Task: estimate the r²SCAN result for 312 MAX phase SnZr3C2.
Answer: nearest-neighbour bond length d(Zr–C) 2.27 Å and nearest-neighbour bond length d(Zr–Sn) 3.12 Å

Q: What does r²SCAN give for cubic GaRhCoFe in F-43m, #216?
A: The nearest-neighbour bond length d(Co–Ga) is 2.54 Å, the nearest-neighbour bond length d(Fe–Co) is 2.54 Å and the nearest-neighbour bond length d(Fe–Rh) is 2.54 Å.

Q: What does r²SCAN+rVV10 give for C11H16Cl2N2OPdS in P-1?
A: The nearest-neighbour bond length d(H–C) is 1.08 Å, the nearest-neighbour bond length d(N–C) is 1.32 Å, the nearest-neighbour bond length d(C–O) is 1.42 Å, the nearest-neighbour bond length d(C–S) is 1.81 Å, the nearest-neighbour bond length d(N–Pd) is 2.11 Å and the nearest-neighbour bond length d(Pd–Cl) is 2.32 Å.

Q: What does r²SCAN give for orthorhombic In2ZnPt3Zr3 in Amm2, #38?
A: The nearest-neighbour bond length d(Pt–Zn) is 2.59 Å, the nearest-neighbour bond length d(Pt–In) is 2.72 Å and the nearest-neighbour bond length d(Zr–Pt) is 2.78 Å.

Task: estimate the r²SCAN result for CaIn2GaSn in Cmcm.
Answer: shortest In–In distance 2.95 Å, nearest-neighbour bond length d(In–Sn) 3.14 Å and nearest-neighbour bond length d(Ca–Ga) 3.20 Å

Q: What does r²SCAN give for Sc4PtGa12 in Im-3m?
A: The nearest-neighbour bond length d(Pt–Ga) is 2.48 Å, the shortest Ga–Ga distance is 2.68 Å and the nearest-neighbour bond length d(Sc–Ga) is 2.95 Å.

Q: What does r²SCAN give for rhombohedral U3PaLi3S8 in R-3m, #166?
A: The nearest-neighbour bond length d(Pa–S) is 2.73 Å, the nearest-neighbour bond length d(Li–S) is 2.76 Å and the nearest-neighbour bond length d(U–S) is 2.81 Å.

Q: What does r²SCAN give for TiTa4W5 in P4/mmm?
A: The nearest-neighbour bond length d(Ti–W) is 2.77 Å and the nearest-neighbour bond length d(Ta–W) is 2.78 Å.